Q: What does HSE06+D3 give for BaSiAs2 (#122)?
A: The calculated min. direct gap is 0.88 eV, the mass density is 5.14 g/cm³ and the energy relative to competing phases is 21 meV per atom.

Task: estimate the DFT-r2SCAN result for scheelite-type lead molybdenum oxide.
Answer: m_h* (ab plane) 1.2 m_e and hole mass parallel to the c-axis 3.6 m_e

Q: What does r²SCAN+U give for AlVSbO6 (P42nm)?
A: The effective mass of electrons is 5.00 m_e.

Q: What does r²SCAN+rVV10 give for ZrSiSe(001)/TaO2(110)?
A: The work of separation is 0.46 J m-2, the minimum atom–atom distance between film and substrate is 2.47 angstrom and the junction contact potential is 0.64 eV.

Task: estimate the DFT-r2SCAN result for SmNiGe3 (#65).
Answer: electron-phonon resistivity at 300 K 30.0 μΩ cm

Q: What does rev-vdW-DF2 give for MgAcGeBr (#12)?
A: The atomic volume is 30.6 Å³ per atom.

Task: estimate the DFT-r2SCAN result for BiMgGaS4 (#74).
Answer: Ga–S nearest-neighbor distance 2.31 angstrom, Mg–S nearest-neighbor distance 2.63 angstrom and Bi–S nearest-neighbor distance 2.78 angstrom

Q: What does r²SCAN+rVV10 give for C7H6CuMo2N4O7 (#2)?
A: The shear modulus μ is 20.2 GPa, the elastic modulus (E) is 51.0 GPa, the Poisson's ratio is 0.26, the mass density is 3.13 g/cm³, the incompressibility K is 33.9 GPa and the universal anisotropy is 2.4.

Q: What does DFT-r2SCAN give for Bi2Cu(SeO3)4 (#14)?
A: The magnitude of the Cu spin magnetic moment with spin-orbit coupling is 0.67 μB.

Task: estimate the r²SCAN+rVV10 with HSE06 band edges result for the GaAs(110)/SiC2N4(110) interface.
Answer: barrier height for holes going from GaAs to SiC2N4 2.76 eV and barrier height for electrons going from SiC2N4 to GaAs -1.49 eV

Task: estimate the DFT-HSE06 result for ZnWN2 (#186) (remark: doubtful).
Answer: calculated bandgap energy 0.33 eV

Task: estimate the r²SCAN with HSE06 band edges result for interstitial N in Zr3O3N2 (Cmcm) (remark: further charges may be stable).
Answer: number of unpaired spins in charge state +3 0.00, number of unpaired spins in charge state +1 2, number of unpaired spins in charge state 0 1, number of unpaired spins in charge state -1 0.00 and number of unpaired spins in charge state -3 0.00

Task: estimate the r²SCAN+U+rVV10 result for CdMn2SnCl8 (#10).
Answer: V_zz(Sn) -1.89 ×10²¹ V/m² and EFG asymmetry (Sn) 0.30

Task: estimate the DFT-r2SCAN result for BaPt3In4 (#123).
Answer: bulk modulus B 90 GPa

Task: estimate the r²SCAN with HSE06 band edges result for Cu_Zn in copper zinc silicon selenide (Cu2ZnSiSe4) (#31) (at the allowed chemical potentials that minimize its formation energy).
Answer: defect formation energy at the valence band maximum (q = 0) 0.56 eV and defect formation energy at the valence band maximum (q = -1) 0.63 eV

Q: What does DFT-r2SCAN give for ErMgPd (#189)?
A: The spectral reflectance R(λ) at 450 nm is 50 %, the spectral reflectance R(λ) at 550 nm is 62 %, the spectral reflectance R(λ) at 633 nm is 62 % and the spectral reflectance R(λ) at 650 nm is 62 %.

Q: What does DFT-r2SCAN give for CaCuZnSi2 (#119)?
A: The Ca 3d PDOS at E_F (states/eV/Ca atom) is 0.20, the Cu 3d PDOS at E_F (states/eV/Cu atom) is 0.089, the Zn 3d PDOS at E_F (states/eV/Zn atom) is 0.012 and the Si 3p PDOS at E_F (states/eV/Si atom) is 0.27.

Task: estimate the DFT-PBEsol result for InGa2B2As5 (R3m) (on the lattice of InGa2B2P5).
Answer: average DOS within approximately ±0.2 eV of the Fermi level 0.110 states/eV per atom

Task: estimate the r²SCAN+rVV10 with HSE06 band edges result for N on S's site in MgCd3S4 (P-43m).
Answer: 0–0 transition energy for electron capture starting from charge state 0 1.88 eV

Task: estimate the DFT-r2SCAN result for a (10-11)-oriented surface of hexagonal magnesium diboride.
Answer: work function Φ 3.55 eV

Q: What does DFT-r2SCAN give for LaMgZnIn2 (#119)?
A: The n(In 5s) per atom summed over filled states is 1.3, the In 5s-band center vs. E_F (occupied states) is -5.92 eV, the n(In 5p) per atom summed over filled states is 2.9 and the In 5p-band center vs. E_F (occupied states) is -2.17 eV.

Q: What does DFT-r2SCAN give for RhPd2Pt (#123)?
A: The average spin moment per Rh atom including induced moments is 1.26 μB, the average spin moment per Pd atom including induced moments is 0.42 μB and the average spin moment per Pt atom including induced moments is 0.25 μB.

Q: What does r²SCAN with spin–orbit coupling give for mobile holes (h⁺) in cubic vacancy-ordered double perovskite rubidium hexaiodotellurate(IV) (remark: The undoped crystal's own electrons and holes change the coefficient by 10 μV/K or more up to 10¹⁸ per cm³ at 900 K, and the second set's often at heavier doping and lower temperature too. Those values hang on the gap, and on giving electrons and holes the same relaxation time. r2SCAN usually makes a gap too narrow. HSE06 gives these bands a gap of 1.51 eV)?
A: The S (300 K, doping 1e+18 cm⁻³) is 640 μV/K, the S (300 K, doping 1e+19 cm⁻³) is 442 μV/K, the S (300 K, doping 1e+20 cm⁻³) is 250 μV/K and the S (300 K, doping 1e+21 cm⁻³) is 92 μV/K.

Q: What does DFT-r2SCAN give for LaNi4Sb2 (#136)?
A: The abs(C_Q) for Ni is 8.36 MHz, the highest Ni NQR frequency is 4.30 MHz, the V_zz(Sb) is -13.8 ×10²¹ V/m², the EFG asymmetry (Sb) is 0.98, the abs(C_Q) for Sb is 181 MHz and the highest Sb NQR frequency is 48.0 MHz.